Calculated properties

When the 151Eu Mössbauer spectrum of EuYbSn [P63/mmc] is calculated with r2SCAN, the Eu isomer shift relative to EuF3 is -7.9 mm/s, the Eu Mössbauer quadrupole coupling constant e²qQ is 0.59 mm/s, the electric field gradient Vzz at Eu is 0.47 ×10²¹ V/m² and the ηQ(Eu) is 0.00. When the 151Eu nuclear gamma resonance (NGR) spectrum of Li2EuHfF8 [I-4, tetragonal] is calculated with r2SCAN, the Eu isomer shift relative to EuF3 is -14.7 mm/s, the Eu Mössbauer quadrupole coupling constant e²qQ is -9.12 mm/s, the electric field gradient Vzz at Eu is -7.26 ×10²¹ V/m² and the ηQ(Eu) is 0.00. When the 151Eu nuclear gamma resonance (NGR) spectrum of BaEuZnS3 [Cmcm, orthorhombic] is calculated with r2SCAN+rVV10, the Eu isomer shift relative to EuF3 is -10.4 mm/s, the Eu Mössbauer quadrupole coupling constant e²qQ is -3.42 mm/s, the electric field gradient Vzz at Eu is -2.72 ×10²¹ V/m² and the ηQ(Eu) is 0.45. We ran r2SCAN on the 151Eu nuclear gamma resonance (NGR) spectrum of EuNi2Cu3 [P6/mmm, hexagonal] and found that its Eu isomer shift relative to EuF3 is -3.4 mm/s, its Eu Mössbauer quadrupole coupling constant e²qQ is 7.08 mm/s, its electric field gradient Vzz at Eu is 5.63 ×10²¹ V/m² and its ηQ(Eu) is 0.00. We ran r2SCAN+rVV10 on the 151Eu Mössbauer spectrum of LiCeEuSe3 [Cmcm] and found that its Eu isomer shift relative to EuF3 is -12.6 mm/s, its Eu Mössbauer quadrupole coupling constant e²qQ is -10.05 mm/s, its electric field gradient Vzz at Eu is -8.00 ×10²¹ V/m² and its ηQ(Eu) is 0.52.